crystal & theory & remark & ρ (Kubo-Greenwood, 300 K) [μΩ cm] \\
\hline
Ni57Zr35Si8 metallic glass & r²SCAN & a learned potential made the glass & 186 \\
Ti58Ca24W6Si12 metallic glass & r²SCAN & a learned potential made the glass; the alloy has partly unmixed & 245 \\
Ni57W43 metallic glass & r²SCAN & a learned potential made the glass; some cells are partly ordered & 135 \\
amorphous W61Si17Zr13Ti9 & r²SCAN & a learned potential made the glass & 178 \\